indium gallium antimonide (In3GaSb4) in #121 was studied in HSE (remark: doubtful: it includes the strain energy of another functional's geometry), where its formation energy per atom equals -0.23 eV/atom.
SrAu2Zn9 in I41/amd was studied in r²SCAN, where its formation energy per atom equals -0.29 eV/atom.